First-principles data

| Compound | Symmetry | Method | Result |
|---|---|---|---|
| CsGeBiCl6 | P312 | r²SCAN | unit cell volume 330.9 Å³; number of formula units Z 1; volume per atom 36.76 Å³ |
| Sc2Au2In | #127 | r²SCAN | unit cell volume 202.4 Å³; number of atoms in the cell 10 |
| GeGaSbSe | P3m1 | HSE06+D3(BJ) | unit cell volume 103.3 Å³; number of atoms in the cell 4 |
| Hf4NbWSe6Te6 | P1 | r2SCAN+rVV10 | unit cell volume (Z = 1) 483.4 Å³ |
| Y2Ge2O7 (yttrium pyrogermanate) | #12 | MACE-MPA-0 (machine-learned potential) | unit cell volume 319.1 Å³; number of atoms in the cell 22 |
| MgHgZn2Te2Se2 | P1 | PET-MAD-S 1.6+D3(BJ) (machine-learned potential) | unit cell volume 221.0 Å³; number of atoms in the cell 8 |
| cubic K2Sn2O3 | - | r2SCAN+rVV10 | unit cell volume 567.0 Å³; number of atoms in the cell 28 |
| InAlN2 | P3m1 | r2SCAN+D3(BJ) | unit cell volume (4 atoms) 51.21 Å³ |